Simulation summary

GGA-PBEsol predicts that B1 GaSb has a unit cell volume (Z = 4) of 185.1 Å³.
GGA-PBEsol gives ErCuGe (space group P63mc) a unit cell volume (6 atoms) of 109.4 Å³.
vdW-DF3-opt2 predicts that tetragonal ScRh (space group P4/mmm) has a unit cell volume of 32.78 Å³, a number of formula units Z of 1 and a volume per atom of 16.39 Å³.
r²SCAN predicts that orthorhombic Zr2PbSi3 (space group Pmmn) has a unit cell volume of 229.8 Å³, a number of formula units Z of 2 and a volume per atom of 19.15 Å³.
r²SCAN gives Ni5CuGa6 (space group Cmmm) a unit cell volume of 290.2 Å³ and a number of formula units Z of 2.
HSE predicts that trigonal Au2SnInSb (space group P3m1) (remark: doubtful: it relaxed to a cell whose proportions differ from the given one's by over 8%) has a unit cell volume of 122.5 Å³, a number of atoms in the cell of 5 and a volume per atom of 24.50 Å³.
r2SCANh predicts that monoclinic SrCu2SiSe4 (space group C2) has a unit cell volume of 375.2 Å³ and a number of formula units Z of 2.
BLYP predicts that orthorhombic Li2TiO3 (space group Immm) has a unit cell volume (12 atoms) of 108.5 Å³ and a volume per atom of 9.042 Å³.
r2SCAN+U predicts that MnAs2O6 (space group P-31m) has a unit cell volume of 94.41 Å³, a number of formula units Z of 1 and a volume per atom of 10.49 Å³.
r2SCAN+rVV10 gives monoclinic Cs2Li2SnI6 (space group C2/m) a unit cell volume (22 atoms) of 970.0 Å³.
GGA-PBEsol gives triclinic MoWIn2O8 (space group P-1) (remark: doubtful) a unit cell volume of 144.6 Å³, a number of formula units Z of 1 and a volume per atom of 12.05 Å³.
PBE+D3(BJ) predicts that monoclinic Sb6SSe2Te6 (space group Cm) has a unit cell volume (30 atoms) of 878.2 Å³.
r2SCAN+D3(BJ) gives triclinic C3H3N7O3 (space group P-1) a unit cell volume of 341.1 Å³, a number of formula units Z of 2 and a volume per atom of 10.66 Å³.
GGA-PBE gives cubic CaSi (space group F-43m) a unit cell volume (Z = 4) of 315.4 Å³.
r²SCAN predicts that SnGe4O9 (space group C2) has a unit cell volume of 358.4 Å³, a number of formula units Z of 2 and a volume per atom of 12.80 Å³.
MACE-MPA-0+D3(BJ) (machine-learned potential) gives monoclinic TiGeO4 (space group P2_1/c) a unit cell volume of 119.9 Å³ and a number of formula units Z of 2.
r2SCAN+rVV10 gives monoclinic Cs6HCl3F2 (space group C2/m) a unit cell volume (24 atoms) of 810.7 Å³ and a volume per atom of 33.78 Å³.
r²SCAN gives trigonal RbNb6S8 (space group P-3) a unit cell volume (Z = 1) of 279.3 Å³.
r2SCAN+U predicts that triclinic Ni2CoMoO6 (space group P-1) has a unit cell volume of 838.4 Å³ and a number of formula units Z of 8.
PET-OMat-S (machine-learned potential) gives lithium niobate-type ZnGeO3 a unit cell volume (hexagonal axes, Z = 6) of 298.4 Å³.
GGA-PBEsol predicts that orthorhombic Cu2PbTe3 (space group Imm2) has a unit cell volume of 347.0 Å³ and a number of formula units Z of 2.
PW91 gives TiC2O6 (space group C222) a unit cell volume of 210.3 Å³ and a number of formula units Z of 2.
MACE-MPA-0 (machine-learned potential) gives monoclinic BaPd2S4 (space group P2_1/m) a unit cell volume of 326.4 Å³, a number of atoms in the cell of 14 and a volume per atom of 23.32 Å³.
r2SCAN+rVV10 gives C7H6Cl3NO (space group P212121) a unit cell volume (Z = 4) of 881.3 Å³.
GGA-PBEsol gives orthorhombic TaRhSb (space group Pnma) a unit cell volume (12 atoms) of 205.9 Å³.
LDA gives tetragonal TiVSi (space group P4/nmm) a unit cell volume (6 atoms) of 82.28 Å³ and a volume per atom of 13.71 Å³.
r²SCAN predicts that orthorhombic RbBaLaTi3O9 (space group Pmn2_1) has a unit cell volume (30 atoms) of 376.2 Å³.
GGA-PBE gives hexagonal Pd8SiGe3 (space group P-6m2) a unit cell volume of 181.9 Å³ and a number of formula units Z of 1.
r²SCAN gives Y2TiMoCSi2 (space group P1) a unit cell volume (21 atoms) of 376.2 Å³.
r²SCAN gives orthorhombic CrMnIr2 (space group Pmm2) a unit cell volume (Z = 1) of 54.60 Å³.
r²SCAN predicts that hexagonal ordered BaMg1.5Cd0.5 (space group P6_3/mmc) has a unit cell volume (12 atoms) of 387.1 Å³ and a volume per atom of 32.26 Å³.
PET-OMAD-S (machine-learned potential) predicts that tetragonal Mg2HgSeTe2 (space group I-4m2) has a unit cell volume (12 atoms) of 374.4 Å³.